{"compound": "ScPdCu2Ni2", "space_group": "Imm2", "method": "HSE06 hybrid DFT", "density of electronic states g(E) within roughly 0.4 eV on either side of the Fermi level [states/eV per atom]": 0.372, "highest zone-center phonon frequency of the computed cell [cm⁻¹]": 350.4, "mixing enthalpy with respect to F-43m ScPdNi4 and F-43m ScPdCu4 [meV per atom]": -25.14}
{"compound": "Co3NiO8", "space_group": "R-3m", "method": "r2SCAN+rVV10", "remark": "doubtful: the cell's symmetry or starting geometry may have kept it from a lower structure", "density of electronic states g(E) within roughly 0.4 eV on either side of the Fermi level [states/eV per atom]": 0.551, "degree of spin polarisation around E_F [%]": -78.99, "largest local spin magnetic moment μ_spin [μB]": 0.731}
{"compound": "LiYbW2O8", "space_group": "P2/c", "system": "neutral W vacancy, 48-atom cell", "method": "GGA-PBEsol", "remark": "doubtful", "density of electronic states g(E) within roughly 0.4 eV on either side of the Fermi level [states/eV per atom]": 1.508}
{"compound": "Fe2CoNi", "space_group": "Cm", "method": "r2SCAN+rVV10", "density of electronic states g(E) within roughly 0.4 eV on either side of the Fermi level [states/eV per atom]": 0.885, "degree of spin polarisation around E_F [%]": -68.44, "largest local spin magnetic moment μ_spin [μB]": 2.854}
{"compound": "Fe6MnCo2", "space_group": "R-3", "method": "vdW-DF2", "density of electronic states g(E) within roughly 0.4 eV on either side of the Fermi level [states/eV per atom]": 0.888, "degree of spin polarisation around E_F [%]": 16.63, "largest local spin magnetic moment μ_spin [μB]": 2.344}
{"compound": "Zr2Ge", "space_group": "P4/nmm", "method": "HSE12s", "density of electronic states g(E) within roughly 0.4 eV on either side of the Fermi level [states/eV per atom]": 0.606}
{"compound": "NaTlSbCl6", "space_group": "P312", "method": "SCAN", "density of electronic states g(E) within roughly 0.4 eV on either side of the Fermi level [states/eV per atom]": 0.290}
{"compound": "Mg3Ru", "space_group": "I4/mmm", "system": "neutral antisite ruthenium on the magnesium sublattice (site 2 of 3), 32-atom simulation cell", "method": "HSE06 hybrid DFT", "density of electronic states g(E) within roughly 0.4 eV on either side of the Fermi level [states/eV per atom]": 0.435}